First-principles data

HSE06 + spin-orbit coupling predicts that holes in the valence band of Sr$_2$Sn(Se$_4$)(OH)$_6$·6H$_2$O (space group P-1) has a Seebeck coefficient α for a doping density of 1e+18/cm³ at 300 K of 642 μV/K, a Seebeck coefficient α for a doping density of 1e+19/cm³ at 300 K of 444 μV/K, a Seebeck coefficient α for a doping density of 1e+20/cm³ at 300 K of 248 μV/K and a Seebeck coefficient α for a doping density of 1e+21/cm³ at 300 K of 81 μV/K.